1. CoNbV in #74: r²SCAN volume of the unit cell 165.2 Å³, number of atoms in the cell 12
2. orthorhombic LaO4Ta: HSE06 unit cell volume (24 atoms) 328.6 Å³
3. Ge2Ni2Y in #139: GGA-PBE unit cell volume 162.8 Å³, number of atoms in the cell 10, volume per atom 16.28 Å³
4. HgPb2Te6Zn3 in #12: GGA-PBEsol conventional cell volume 640.7 Å³, number of formula units Z 2